Computed values

[PBEsol, harmonic] LuTeF (Pnma): ratio of upper to lower edge frequency of the lowest phonon band gap (PBEsol, 1 if no gap) = 1.27, ZPE (PBEsol) = 29.8 meV/atom, PBEsol vibrational entropy S_vib at 298 K = 112.8 J/(mol K)
[PBEsol, harmonic] Tl5Pd3Na (#191), element: Na, at: A: ratio of upper to lower edge frequency of the lowest phonon band gap (PBEsol, 1 if no gap) = 1, ZPE (PBEsol) = 15.8 meV/atom, PBEsol vibrational entropy S_vib at 298 K = 462.6 J/(mol K), constant-volume heat capacity at 298 K (PBEsol, harmonic approximation) = 220.5 J/(mol K), lowest PBEsol phonon frequency at the A point (negative if imaginary) = 2 cm⁻¹, average Na vibrational frequency (PBEsol) = 88 cm⁻¹
[PBEsol, harmonic] MgRuRhSb (P4/nmm), element: Sb: ratio of upper to lower edge frequency of the lowest phonon band gap (PBEsol, 1 if no gap) = 1.39, ZPE (PBEsol) = 34.5 meV/atom, PBEsol vibrational entropy S_vib at 298 K = 123.2 J/(mol K), average Sb vibrational frequency (PBEsol) = 158 cm⁻¹, Sb-sublattice mean force constant with the PBEsol functional = 195 N/m, DFT-PBEsol per-axis ⟨u²⟩^(1/2) of Sb at T = 0 K = 0.0313 Å
[PBEsol, harmonic] SnRuTh (#129), element: Sn: ratio of upper to lower edge frequency of the lowest phonon band gap (PBEsol, 1 if no gap) = 1, ZPE (PBEsol) = 24.1 meV/atom, PBEsol vibrational entropy S_vib at 298 K = 117.6 J/(mol K), constant-volume heat capacity at 298 K (PBEsol, harmonic approximation) = 72.0 J/(mol K), average Sn vibrational frequency (PBEsol) = 142 cm⁻¹, DFT-PBEsol per-axis ⟨u²⟩^(1/2) of Sn at T = 298 K = 0.078 Å